First-principles data

At the r2SCAN level, Y2Rh2Sn (space group C2/c) shows an ε″ (interband, 3 eV) of 13 and an ε″ (interband, 5 eV) of 8.0. At the r2SCAN level, Mg6Ni2Ga (space group Immm) shows an ε″ (interband, 0.5 eV) of 94, an ε″ (interband, 0.75 eV) of 64, an ε″ (interband, 1 eV) of 43, an ε″ (interband, 1.25 eV) of 33, an ε″ (interband, 1.5 eV) of 31 and an ε″ (interband, 2 eV) of 23. According to r2SCAN, HfZnGa (space group P63/mmc) has an ε″ (interband, 0.5 eV) of 13, an ε″ (interband, 0.75 eV) of 17, an ε″ (interband, 1 eV) of 22, an ε″ (interband, 1.25 eV) of 24, an ε″ (interband, 1.5 eV) of 24 and an ε″ (interband, 2 eV) of 19. At the r2SCAN level, YPt2B (space group P6222) shows an ε″ (interband, 3 eV) of 13 and an ε″ (interband, 5 eV) of 10.